First-principles data

tetragonal AgCuPSe4 (I-4, tetragonal), temp. 300 K by r²SCAN+rVV10 → frequency at which the normalised accumulated lattice thermal conductivity reaches 50% 25 1/cm, frequency at which the normalised accumulated lattice thermal conductivity reaches 90% 85 1/cm
triclinic Si7Ge2Sn5 (P1, triclinic), neutral tin vacancy (site 1 of 5), 42-site supercell, all Δμ = 0 relative to the elemental phases by PET-OMat-S (machine-learned potential) → E_form 1.49 eV